DFT results

compound & space group & theory & result \\
\hline
monoclinic ordered RhSb0.25As0.75 & Pm & r2SCAN & orbital-resolved DOS at E_F for Rh 4d (eV⁻¹ per Rh atom) 0.56; orbital-resolved DOS at E_F for Sb 5s (eV⁻¹ per Sb atom) 0.054; orbital-resolved DOS at E_F for Sb 5p (eV⁻¹ per Sb atom) 0.19; orbital-resolved DOS at E_F for As 4s (eV⁻¹ per As atom) 0.084; orbital-resolved DOS at E_F for As 4p (eV⁻¹ per As atom) 0.23 \\
tetragonal Ba2MgAu3In4 & P-4m2 & r2SCAN & orbital-resolved DOS at E_F for Ba 5d (eV⁻¹ per Ba atom) 0.71; orbital-resolved DOS at E_F for Au 5d (eV⁻¹ per Au atom) 0.10; orbital-resolved DOS at E_F for In 5s (eV⁻¹ per In atom) 0.053; orbital-resolved DOS at E_F for In 5p (eV⁻¹ per In atom) 0.80 \\
Mg3Ag12In & P4/mmm & r2SCAN & orbital-resolved DOS at E_F for Ag 4d (eV⁻¹ per Ag atom) 0.038; orbital-resolved DOS at E_F for In 5s (eV⁻¹ per In atom) 0.099; orbital-resolved DOS at E_F for In 5p (eV⁻¹ per In atom) 0.55 \\
tetragonal Co2NiInN & P4/mmm & r2SCAN & orbital-resolved DOS at E_F for Co 3d (eV⁻¹ per Co atom) 0.76; orbital-resolved DOS at E_F for Ni 3d (eV⁻¹ per Ni atom) 0.45; orbital-resolved DOS at E_F for In 5s (eV⁻¹ per In atom) 0.032; orbital-resolved DOS at E_F for In 5p (eV⁻¹ per In atom) 0.061; orbital-resolved DOS at E_F for N 2p (eV⁻¹ per N atom) 0.091 \\
Pd8In2Sb & C2/m & r2SCAN & orbital-resolved DOS at E_F for Pd 4d (eV⁻¹ per Pd atom) 0.31; orbital-resolved DOS at E_F for In 5s (eV⁻¹ per In atom) 0.091; orbital-resolved DOS at E_F for In 5p (eV⁻¹ per In atom) 0.36; orbital-resolved DOS at E_F for Sb 5s (eV⁻¹ per Sb atom) 0.088; orbital-resolved DOS at E_F for Sb 5p (eV⁻¹ per Sb atom) 0.48 \\
monoclinic IrCl4F6 & P2_1/c & r2SCAN+rVV10 & orbital-resolved DOS at E_F for Ir 5d (eV⁻¹ per Ir atom) 1.25; orbital-resolved DOS at E_F for Cl 3p (eV⁻¹ per Cl atom) 0.28; orbital-resolved DOS at E_F for F 2p (eV⁻¹ per F atom) 0.16 \\